DFT results

DFT-r2SCAN run on orthorhombic SrPd2Al3 (Cmcm, No. 63) finished: ΔH_f = -0.74 eV per atom
DFT-r2SCAN run on a-Ni65Hf16N10Co9 (remark: a learned potential made the glass) finished: material density = 10.318 g/cc, energy of formation from the elements = -0.254 eV per atom